Formula  Space group  System  Method  Remark  Result  experiment
Sb(0001)/Mg$_2$SiO$_4$(100) (olivine structure) interface  -  -  r2SCAN+rVV10  this method failed a lab check: a work of adhesion's change between two substrates  work of separation 0.380 J/m²; work of adhesion (at most twice the metal's surface energy) 0.384 J/m²; contact angle 73.8 degrees  -
Au$_2$Cu$_3$Ti  C2/m  -  DFT-r2SCAN  -  net magnetic moment 0.00 μB per atom  -
SnMn$_2$  P4/nmm  -  r2SCAN+rVV10  -  net magnetic moment 0.00 μB per atom  SnMn2 (P63/mmc): saturation moment per atom 0.9 μB
AgIrS$_2$O$_8$  C2/m  interstitial H (H$_\text{i}$)  r2SCAN with HSE06 band edges  further charges may be stable  zero phonon line (hole capture at charge -1) 1.87 eV; relaxation energy (hole capture at charge -1) 0.84 eV; emission peak if radiative (hole capture at charge -1) 1.04 eV; emission width at 300 K (hole capture at charge -1) 0.52 eV  -
TiAlY$_3$S$_7$  P6$_3$  -  DFT-r2SCAN  without LO-TO splitting  highest zone-center phonon frequency 476 cm⁻¹  -
Hf$_5$Ba$_6$S$_{16}$  I4/mmm  -  r2SCAN+rVV10 and r2SCAN  -  mean longitudinal polar phonon 34 meV  -
WZrCa$_2$O$_6$  P2$_1$/c  -  r2SCAN+U and HSE06  -  static dielectric constant 22.4  -
GaNiO$_3$  P$\bar{1}$  -  r2SCAN+U  -  elastic constant (C44) 89.4 GPa; elastic constant (C55) 97.1 GPa; elastic constant (C66) 103 GPa; elastic constant (C14) 1.2 GPa; elastic constant (C15) -19.2 GPa; elastic constant (C16) 21.7 GPa  -
Zr$_6$C$_5$O  C2/m  neutral C monovacancy (V$_\text{C}$) (site 2 of 3), 36-atom supercell  DFT-PBEsol  -  density of states within about 0.4 eV of the Fermi level 0.233 states/eV per atom  -
La2CoGaO6  R-3  -  r2SCAN+U  -  energy above hull 0.0 meV/atom; density 7.34 g/cm³  -
PtLaO$_3$  C2/m  -  DFT-r2SCAN  -  gap slope with pressure 15.3 meV/GPa; calculated gap slope with log volume -2.39 eV; calculated least direct gap slope with log volume -2.39 eV; hydrostatic bulk modulus 156 GPa  -
In$_{0.1875}$Al$_{0.75}$Ga$_{0.0625}$As/GaAsSb (Sb fraction 0.1875) (substrate: GaAs(001))  -  -  HSE06+SOC  -  electron barrier from the first layer into the second -0.172 eV; hole barrier from the first layer into the second -0.679 eV; calculated first layer's gap 1.84 eV; calculated second layer's gap 0.989 eV  -
Ta$_2$ZnSr$_3$O$_9$  P$\bar{3}$m1  -  DFT-r2SCAN  -  bulk modulus 162 GPa  -
rock-salt KH(100) deposited on cubic SrTiO$_3$(100)  -  -  r2SCAN+rVV10 with HSE06 band edges  -  valence offset (film less substrate) 0.562 eV; conduction offset (film less substrate) 1.73 eV  -
Ni$_2$CaSiAs  I4mm  -  DFT-r2SCAN  -  interband ε2 (3 eV) 11; interband ε2 (5 eV) 6.7  -
hexagonal Ru(10$\bar{1}$0) on top of tetragonal Bi$_2$O$_2$Se(112)  -  -  r2SCAN+rVV10  -  shortest distance across 2.17 Å  -
TaCaO$_2$N  Pmc2$_1$  at T = 300 K  DFT-r2SCAN  -  lattice thermal conductivity 3.9 W/(m K); isotopically pure lattice thermal conductivity 3.9 W/(m K); lattice thermal conductivity in 100 nm grains 3.0 W/(m K); lattice thermal diffusivity 1.5 mm²/s; isochoric heat capacity 2.64 MJ/(m³ K); heat capacity weighted anharmonic linewidth percent of frequency 2.5  -
AlPdRhMn  I$\bar{4}$m2  -  DFT-r2SCAN  -  nearest neighbours (Mn–Pd) 2.64 Å; nearest neighbours (Mn–Rh) 2.64 Å; nearest neighbours (Rh–Al) 2.64 Å  -
Tm(SO4)(OH)  P21/c  -  DFT-r2SCAN  -  mean on site force constant (Tm) 238 N/m; mean on site force constant (H) 282 N/m; mean on site force constant (S) 1261 N/m; mean on site force constant (O) 383 N/m  -
RhRuBaP$_2$  I$\bar{4}$m2  -  DFT-r2SCAN  -  electrons per atom (filled shells, P 3p) 3.8; band centre from the Fermi level (filled shells, P 3p) -4.59 eV  -
Mo$_5$Ta$_3$  R32  -  EAM (force field)  -  bulk modulus 211 GPa  -
In$_2$AgLa$_2$  C2/m  -  DFT-r2SCAN  -  interband ε2 (0.5 eV) 54; interband ε2 (0.75 eV) 40; interband ε2 (1 eV) 28; interband ε2 (1.25 eV) 24; interband ε2 (1.5 eV) 20; interband ε2 (2 eV) 18  -
RbBiSe$_2$O$_8$  R$\bar{3}$  -  DFT-r2SCAN  -  quadrupole coupling size (Bi) 33.7 MHz; highest NQR line (Bi) 5.62 MHz; field gradient Vzz (Se) -6.80 ×10²¹ V/m²; field gradient's asymmetry (Se) 0.00  -
K3LaNp2Te6  C2/m  -  r2SCAN+rVV10  -  electron density of states mass 0.92 m_e; effective density of conduction states at 300 K 2.2e+19 per cm³; distance to the next conduction band of its spin 0.07 eV; distance to the conduction bottom of the other spin 0.30 eV; hole mass 0.88 m_e; hole density of states mass 0.63 m_e  -
GaCu$_2$Sc$_2$  Immm  -  DFT-r2SCAN  -  width of hyperbolic range 0.00 eV; mean interband ε2 from 800 to 2500 nm 40  -
Pt$_5$PdMn$_2$  Pbam  -  DFT-r2SCAN  -  plasma frequency 5.28 eV; rms Fermi velocity 4.63 ×10⁵ m/s; resistivity times mean free path 9.38 ×10⁻¹⁶ Ω m²; lowest plasma frequency 5.14 eV; highest plasma frequency 5.43 eV; resistivity times mean free path along best axis 8.99 ×10⁻¹⁶ Ω m²  -
CaNiSi  P213  -  DFT-r2SCAN  -  interband ε2 (3 eV) 7.5; interband ε2 (5 eV) 6.2  -
PuCdF$_6$  Fm$\bar{3}$m  -  DFT-r2SCAN  -  sizes of spin moments (with spin-orbit coupling, Pu) 3.40 μB  -
Bi$_2$CdCaBa  Cmc2$_1$  -  r2SCAN+rVV10  -  mean Bader basin volume (Ba) 31.2 Å³; mean Bader basin volume (Ca) 15.6 Å³; mean Bader basin volume (Cd) 26.8 Å³; mean Bader basin volume (Bi) 49.2 Å³  -
KAuSe2  P4/mbm  -1% biaxial strain in the (100) plane  PET-MAD-S 1.6 (machine-learned potential)  -  lowest optical phonon at the zone centre (negative if imaginary) 23.21 cm⁻¹  -
TmEr$_2$Na$_3$O$_6$  C2/m  -  DFT-r2SCAN  -  electron density of states mass 0.41 m_e; effective density of conduction states at 300 K 6.6e+18 per cm³; distance to the next conduction band 1.62 eV; hole mass 2.7 m_e; hole density of states mass 7.2 m_e; effective density of valence states at 300 K 4.9e+20 per cm³  -
Co2As  I4/mmm  -  DFT-HSE06  -  formation energy 0.19 eV per atom  Co2As (phase not stated): formation enthalpy -13.5 kcal/mol (298 K)